Simulation summary

rhombohedral GaIn2BN4 (R3m) | SG4 | volume of the conventional unit cell (hexagonal axes, 24 atoms): 287.1 Å³
rhombohedral MnAgSe2 (R3m) | SevenNet-l3i5 (machine-learned potential) | volume of the conventional unit cell (hexagonal axes, Z = 3): 271.3 Å³
tetragonal Fe3MnTa4 (P4/mmm) | r2SCAN | volume of the conventional unit cell: 114.2 Å³ | number of atoms in the cell: 8 | volume per atom: 14.27 Å³
NdSm2Ta3O12 (C2/c) | r2SCAN | volume of the conventional unit cell: 937.4 Å³ | number of atoms in the cell: 72 | volume per atom: 13.02 Å³
monoclinic HfSn2GeP4 (Cm) | HSE06 | volume of the conventional unit cell: 421.1 Å³ | number of atoms in the cell: 16
hexagonal Ag3Pt2Sr (P6/mmm) | HSE06 | volume of the conventional unit cell: 122.6 Å³ | number of atoms in the cell: 6
orthorhombic TlPdCsAs2 (Cmcm) | r²SCAN+rVV10 | volume of the conventional unit cell: 583.0 Å³ | number of formula units Z: 4
tetragonal Zn2MnSrBaAs2O2 (I4mm) | SevenNet-0 (machine-learned potential) | volume of the conventional unit cell (18 atoms): 348.2 Å³
monoclinic Bi2SrBaO2S3 (Cm) | MACE-MPA-0 (machine-learned potential) | volume of the conventional unit cell (18 atoms): 444.8 Å³
ZrMoTe8 (P422) | PET-OMat-S (machine-learned potential) | volume of the conventional unit cell (10 atoms): 305.3 Å³ | volume per atom: 30.53 Å³
orthorhombic Fe3N2 (Pnma) | r2SCAN | volume of the conventional unit cell (Z = 4): 180.2 Å³ | volume per atom: 9.010 Å³
orthorhombic CoHfGe (Pnma) | MACE-MPA-0 (machine-learned potential) | volume of the conventional unit cell (Z = 4): 183.9 Å³